1. SnSi₂ (No. 225): DFT (r2SCAN) unit cell volume (12 atoms) 275.9 Å³